DFT results

Within DFT-r2SCAN, Sc₃Pd₄Sn₄ [Immm, No. 71] is found to have a n(Sn 5p) per atom summed over filled states of 3.0 and a DOS-weighted average of E − E_F over occupied Sn 5p states of -2.91 eV.
Within DFT-r2SCAN, MgHfZn₁₇ [R3m, No. 160] is found to have a n(Hf 5d) per atom summed over filled states of 4.0, a DOS-weighted average of E − E_F over occupied Hf 5d states of -2.09 eV, a n(Zn 3d) per atom summed over filled states of 10 and a DOS-weighted average of E − E_F over occupied Zn 3d states of -8.03 eV.
La₂InGe₂ [P4/mbm, No. 127] was studied in DFT-r2SCAN, where its n(In 5p) per atom summed over filled states equals 1.8, its DOS-weighted average of E − E_F over occupied In 5p states equals -2.34 eV, its n(Ge 4s) per atom summed over filled states equals 1.3, its DOS-weighted average of E − E_F over occupied Ge 4s states equals -8.31 eV, its n(Ge 4p) per atom summed over filled states equals 2.8 and its DOS-weighted average of E − E_F over occupied Ge 4p states equals -2.33 eV.
BaMnAlF₇ [C2/c, No. 15] was studied in r2SCAN+U, where its n(Ba 5p) per atom summed over filled states equals 5.9, its normalized first moment of the occupied Ba 5p projected density of states about the VBM equals -11.17 eV, its n(Mn 3d) per atom summed over filled states equals 5.1, its normalized first moment of the occupied Mn 3d projected density of states about the VBM equals -1.93 eV, its n(Al 3p) per atom summed over filled states equals 0.5 and its normalized first moment of the occupied Al 3p projected density of states about the VBM equals -5.81 eV.
C₆H₈Be₂F₆N₄ [C2/c, No. 15] was studied in r2SCAN+rVV10, where its n(C 2p) per atom summed over filled states equals 2.8, its normalized first moment of the occupied C 2p projected density of states about the VBM equals -5.38 eV, its n(N 2p) per atom summed over filled states equals 3.4, its normalized first moment of the occupied N 2p projected density of states about the VBM equals -6.69 eV, its n(H 1s) per atom summed over filled states equals 0.6 and its normalized first moment of the occupied H 1s projected density of states about the VBM equals -7.84 eV.
Within DFT-r2SCAN, CoRh₆Pt [C2/m, No. 12] is found to have a n(Co 3d) per atom summed over filled states of 7.5, a DOS-weighted average of E − E_F over occupied Co 3d states of -2.94 eV, a n(Rh 4d) per atom summed over filled states of 8.2, a DOS-weighted average of E − E_F over occupied Rh 4d states of -3.03 eV, a n(Pt 5d) per atom summed over filled states of 8.8 and a DOS-weighted average of E − E_F over occupied Pt 5d states of -3.91 eV.
Within r2SCAN+rVV10, C₁₂H₁₅NO₅ [P2₁, No. 4] is found to have a n(N 2p) per atom summed over filled states of 3.2 and a normalized first moment of the occupied N 2p projected density of states about the VBM of -5.94 eV.
C₂₂H₃₆N₄O₈ [P1̄, No. 2] was studied in r2SCAN+rVV10, where its n(C 2p) per atom summed over filled states equals 2.7, its normalized first moment of the occupied C 2p projected density of states about the VBM equals -5.34 eV, its n(H 1s) per atom summed over filled states equals 0.7, its normalized first moment of the occupied H 1s projected density of states about the VBM equals -5.99 eV, its n(O 2p) per atom summed over filled states equals 4.6 and its normalized first moment of the occupied O 2p projected density of states about the VBM equals -3.21 eV.